According to MACE-MPA-0 (machine-learned potential), Hf1 Nb2 O8 Zr1 (space group No. 3) has a cell volume V of 150.2 Å³ and a number of atoms in the cell of 12. At the DFT (PBEsol) level, HgIn4As4Se (space group R3m) shows a cell volume V (hexagonal axes) of 850.1 Å³ and a number of atoms in the cell of 30.